First-principles data

Compound	Symmetry	Method	Remark	Formation energy [eV/atom]
TlZnInI$_{2}$Br$_{4}$	C2	r²SCAN+D3(BJ)-ATM	-	-1.05
InPuBr$_{4}$	C2/c	r²SCAN+rVV10	-	-1.49
Fe9Co7	Pm-3m	r2SCAN	-	-0.20
Ti$_{6}$HfNb$_{2}$In$_{3}$	Cmmm	optB86b-vdW	doubtful: it includes the strain energy of another functional's geometry	-0.13
AgRh$_{5}$S$_{8}$	F$\bar{4}$3m	r2SCAN	-	-0.51
InZrAg	P6$_{3}$/mmc	LAK	-	-0.13
RbAgPuBr$_{6}$	P$\bar{3}$1c	r²SCAN+rVV10	-	-1.41
SrPd(CN)$_{4}$	I4/m	r²SCAN+rVV10	-	-0.07
AgAuZn$_{4}$	C2/m	r2SCAN	-	-0.07
PbSn$_{2}$GeTe$_{4}$	P2/m	r²SCAN+rVV10	-	-0.24
Hf$_{3}$S$_{3}$Se$_{2}$Te	P3m1	r²SCAN+rVV10	-	-1.61
MnPd$_{8}$Bi$_{2}$	Immm	r2SCAN	-	-0.29
TbAl$_{2}$Si$_{2}$	P$\bar{3}$m1	r2SCAN	-	-0.43
In$_{2}$BAl$_{2}$P$_{5}$	I$\bar{4}$m2	PBEsol	-	-0.20
Ni$_{9}$ZnAs$_{2}$	P4/mmm	r2SCAN	-	-0.14
La$_{5}$Co$_{2}$Pt	I4/mcm	r2SCAN	-	-0.28